DFT results

r2SCANh run on Ca23PtSb8(BO3)8 (P-6m2) finished: unit cell volume = 1155 Å³, number of atoms in the cell = 64
PET-MAD-S 1.6+D3(BJ) (machine-learned potential) run on C12H4I4O2S4 (P-1) finished: unit cell volume (Z = 1) = 447.3 Å³
N12 run on Sn3Ge3Pb4 (R3m) finished: unit cell volume (hexagonal axes, 30 atoms) = 1025 Å³
r2SCAN run on RbLuO2 (rubidium lutetium oxide) (I-42d) finished: unit cell volume (Z = 4) = 333.9 Å³
r2SCAN run on L21 AgAuZn2 finished: unit cell volume (Z = 4) = 248.0 Å³
MACE-MPA-0 (machine-learned potential) run on intermetallic Cu3Sn (P63/mmc) finished: unit cell volume = 116.0 Å³, number of formula units Z = 2
LDA run on SnGe3Si2N8 (Pm) finished: unit cell volume = 168.1 Å³, number of formula units Z = 1
r2SCAN run on WSi2N4 (P63/mmc) finished: unit cell volume (Z = 2) = 146.4 Å³
CHGNet 0.3.0 (machine-learned potential) run on RbFe2As2 (rubidium iron arsenide) (I4/mmm) finished: unit cell volume = 215.6 Å³, number of formula units Z = 2
r2SCAN+rVV10 run on TaSi2 (tantalum silicide) (I4/mmm) finished: unit cell volume = 86.58 Å³, number of formula units Z = 2
MACE-MPA-0 (machine-learned potential) run on GdZn2Si2 (gadolinium zinc silicide) (I4/mmm) finished: unit cell volume (Z = 2) = 174.8 Å³
PBE run on Mo6GaSb (molybdenum gallium antimonide) (Pm-3) finished: unit cell volume = 128.0 Å³, number of formula units Z = 1, volume per atom = 16.00 Å³
r2SCAN run on intermetallic LiHfAu (P4/nmm) finished: unit cell volume = 106.3 Å³, number of formula units Z = 2
PET-OMAD-S+D3(BJ) (machine-learned potential) run on demicheleite-(Cl) (BiSCl) (Pnma) finished: unit cell volume (12 atoms) = 282.9 Å³
LDA run on Ge2SnSe2Te (I4/mmm) finished: unit cell volume (12 atoms) = 294.2 Å³
r2SCAN run on ZrTaC2 (zirconium tantalum carbide) (R-3m) finished: unit cell volume (hexagonal axes, Z = 3) = 143.8 Å³
optB88-vdW run on intermetallic TaRh2 (Cmmm) finished: unit cell volume (12 atoms) = 182.8 Å³
PBEsol run on intermetallic TiNb2Ru3 (P-3m1) finished: unit cell volume (6 atoms) = 90.29 Å³
r2SCAN run on V2WSi2 (vanadium tungsten silicide) (P4/mbm) finished: unit cell volume (10 atoms) = 133.7 Å³
PBEsol run on Ga3PSb2 (Pmm2) finished: unit cell volume (12 atoms) = 305.7 Å³, volume per atom = 25.48 Å³
r2SCAN run on La2GaN3 (lanthanum gallium nitride) (C2/c) finished: unit cell volume (48 atoms) = 747.8 Å³
MACE-MPA-0+D3(BJ) (machine-learned potential) run on layered perovskite Cs3Sb2Br9 finished: unit cell volume = 529.9 Å³, number of atoms in the cell = 14
PET-OMat-S (machine-learned potential) run on Pb2ZrTiO6 (Amm2) finished: unit cell volume (20 atoms) = 286.7 Å³, volume per atom = 14.33 Å³
PET-OMAD-S (machine-learned potential) run on B2PSb (P3m1) finished: unit cell volume (Z = 1) = 58.16 Å³, volume per atom = 14.54 Å³